Computed values

* MgFeRh₂C (space group P4/mmm, no. 123): DFT-r2SCAN electric field gradient (EFG) Vzz at rhodium nuclei 2.66 ×10²¹ V/m², Rh quadrupolar asymmetry parameter ηQ 0.67, electric field gradient (EFG) Vzz at carbon nuclei -0.70 ×10²¹ V/m², C quadrupolar asymmetry parameter ηQ 0.00
* La3Ni2Al3 (space group Cmcm): DFT-r2SCAN electric field gradient (EFG) Vzz at nickel nuclei 3.19 ×10²¹ V/m², Ni quadrupolar asymmetry parameter ηQ 0.04, modulus of the nickel nuclear quadrupole coupling e²Qq/h 12.5 MHz, highest Ni NQR frequency 6.26 MHz